First-principles data

| Crystal | Space group | System | Method | Remark | Result |
|---|---|---|---|---|---|
| cubic Dy-Cu-In compound DyCu4In | No. 216 | - | PBEsol | - | spin polarisation in the vicinity of the Fermi level -87.55 % |
| tetragonal titanium niobium oxide TiNbO4 | No. 119 | - | r²SCAN | - | spin polarisation in the vicinity of the Fermi level 79.22 %; max. atomic spin moment ms 0.503 μ_B |
| CrPt12Pd3 | P4/mmm | Fe substituting for Pt (site 2 of 5), 4.17% Fe | PBEsol | - | spin polarisation in the vicinity of the Fermi level 10.28 %; total magnetization of the cell 9.241 μ_B; max. atomic spin moment ms 3.318 μ_B |
| cubic copper indium aluminum oxide CuIn4AlO8 | No. 216 | - | r²SCAN | doubtful: the average over energy may be far from the value at the Fermi level itself, and can even change the other way | spin polarisation in the vicinity of the Fermi level -38.69 % |
| rhombohedral Mo-Ni compound MoNi4 | No. 166 | - | WC | - | spin polarisation in the vicinity of the Fermi level -55.06 %; max. atomic spin moment ms 0.560 μ_B |
| tetragonal Ti-W-Mn compound Ti5WMn4 | No. 123 | neutral missing Ti atom (VTi) (8-fold site), simulation box of 40 atoms | r²SCAN | - | spin polarisation in the vicinity of the Fermi level -33.01 %; total magnetization of the cell 14.94 μ_B; max. atomic spin moment ms 2.832 μ_B |
| hexagonal cobalt germanide CoGe2 | No. 189 | - | r2SCAN+rVV10 | doubtful | spin polarisation in the vicinity of the Fermi level -43.84 % |
| cubic cerium iridium boride CeIr3B | No. 221 | -0.8% equibiaxial strain in (001) | PBEsol | - | spin polarisation in the vicinity of the Fermi level 35.45 %; max. atomic spin moment ms 0.153 μ_B; E(ε) − E(0) 2.582 meV per atom; average in-plane normal stress (+ tensile, − compressive) -3.418 GPa |